Calculated properties

[r2SCAN + SOC] Mg3Te2Se (Cc): Eg (r2SCAN+SOC) = 2.81 eV